LuSc₃FeCo₃ in R3̄m was studied in r2SCAN, where its density equals 6.86 g/cm³, its energy above competing phases equals 109 meV/atom, its cohesive energy equals 4.55 eV/atom and its states at Fermi level equals 0.73 per eV per atom.
Within PBE, CrB-type ThIr is found to have a density of 14.91 g/cm³, a cohesive energy of 7.81 eV/atom and a states at Fermi level of 0.64 per eV per atom.
TaW2B2 in P4/mbm was studied in r2SCAN, where its density equals 16.02 g/cm³, its energy above competing phases equals 126 meV/atom, its cohesive energy equals 7.65 eV/atom and its states at Fermi level equals 0.45 per eV per atom.
Fe2MoO4 in P4122 was studied in r²SCAN+U, where its density equals 5.53 g/cm³ and its energy above competing phases equals 11 meV/atom.
Within r2SCAN, HfCoGa in P6̄2m is found to have a density of 11.27 g/cm³, an energy above competing phases of -7 meV/atom and a cohesive energy of 5.16 eV/atom.
VBr₃ in R3̄c was studied in r²SCAN+U+rVV10, where its density equals 4.79 g/cm³. Measurements on VBr3 (BiI3 type, R-3) find a density of 4.2 g/cm³ (298 K, pycnometer).
Within r²SCAN+U, CuCoMnF₆ in P1 is found to have a density of 4.37 g/cm³ and an energy above competing phases of 30 meV/atom.
Within r²SCAN+U+rVV10, TiCl₃ in Cmmm is found to have a density of 2.26 g/cm³ and an energy above competing phases of 218 meV/atom. When TiCl3 (hexagonal) is measured, the density is 2.64 g/cm³ (298 K).
half-Heusler TiPtSn was studied in r²SCAN+rVV10, where its density equals 10.23 g/cm³, its energy above competing phases equals -244 meV/atom and its cohesive energy equals 5.77 eV/atom.
Within r²SCAN+rVV10, Na₂AgHgCl₆ in P2₁/c is found to have a density of 3.97 g/cm³, an energy above competing phases of 14 meV/atom and a cohesive energy of 2.68 eV/atom.
AcTh₂ in P3̄m1 was studied in r2SCAN, where its density equals 10.71 g/cm³, its energy above competing phases equals 119 meV/atom, its cohesive energy equals 5.02 eV/atom and its states at Fermi level equals 1.51 per eV per atom.
Within rev-vdW-DF2, AlNCl₄ in C2/m is found to have a density of 2.11 g/cm³ and an energy above competing phases of 34 meV/atom.